Computed values

Crystal & Space group & Theory & Real dielectric function ε$_{1}$(633 nm) & Imaginary part of the dielectric function at 633 nm \\
\hline
YRhAg$_{2}$ intermetallic & P4/mmm & r2SCAN meta-GGA & -1.4 & 27 \\
tetragonal Ta$_{5}$Si$_{3}$ & - & r2SCAN meta-GGA & 1.1 & 20 \\